Calculated properties

Cd4MnSe5 [I-4]
functional: r2SCAN+rVV10
largest spin moment within a sphere: 4.29 μB

O4TeZn [P2/c], at 600 K
functional: r²SCAN
cubic forces at classical thermal displacements percent of harmonic: 19
four phonon percent of heat carrying phonons scattering: 17
tunnelling percent of conductivity: 15

CdCu2SSe3Sn [Cm], Al at the Sn position (Al_Sn)
functional: HSE
transition level above valence band (0/-1): 0.04 eV
transition level below conduction band (0/-1): 0.70 eV

AsLa8P3S4 [R-3m]
functional: r2SCAN+rVV10
mean interband ε2 from 800 to 2500 nm: 0.66

Cu2LiSn [P63/mmc]
functional: r²SCAN
elastic constant (C11): 134 GPa
elastic constant (C12): 48.4 GPa
elastic constant (C13): 42.6 GPa
elastic constant (C33): 268 GPa
elastic constant (C44): 43.9 GPa

Ca3NiP2 [Pnma]
functional: r²SCAN
field gradient Vzz (Ni): 13.8 ×10²¹ V/m²
field gradient's asymmetry (Ni): 0.20
quadrupole coupling size (Ni): 53.9 MHz
highest NQR line (Ni): 27.2 MHz

Hf2K3NaSe6 [C2/m]
functional: r2SCAN+rVV10 shifted to the HSE06 gap
refractive index at long wavelengths: 2.42
electronic permittivity: 5.85
refractive index at 589 nm: 2.65
birefringence at long wavelengths: 0.150
birefringence at 589 nm: 0.250
Abbe number: 6.7

C4TaV5 [C2/m]
functional: r²SCAN
colour CIELAB (L*): 78
colour CIELAB (a*): -2
colour CIELAB (b*): 3
colour CIELAB (C*): 4

InSnZn [P-1]
functional: r²SCAN
plasma frequency: 7.89 eV
rms Fermi velocity: 12.3 ×10⁵ m/s
resistivity times mean free path: 10.2 ×10⁻¹⁶ Ω m²
lowest plasma frequency: 7.22 eV
highest plasma frequency: 8.61 eV
resistivity times mean free path along best axis: 8.79 ×10⁻¹⁶ Ω m²

VO(HPO4)·4H2O [P-1]
functional: r2SCAN+U+rVV10 shifted to the HSE06 gap
refractive index at long wavelengths: 1.62
electronic permittivity: 2.62
refractive index at 589 nm: 1.63
birefringence at long wavelengths: 0.147
birefringence at 589 nm: 0.156
Abbe number: 56

I4/mcm W2B(101) on R3m GeTe(11-20)
functional: r2SCAN+rVV10
remark: this method failed a lab check: work of separation
work of separation: 2.73 J/m²

delafossite copper gallium oxide
functional: r²SCAN
remark: no self-trapped carrier was found
electron self-trapping energy: 0.00 eV